Computed values

With PBEsol, we obtain for InGa2AlAs4 (Amm2) a volume of the unit cell of 384.5 Å³ and a number of formula units Z of 2.

Calculations on Co1 Ru7 (Fm-3m) with optB86b-vdW yield a volume of the unit cell of 421.5 Å³, a number of formula units Z of 4 and a volume per atom of 13.17 Å³.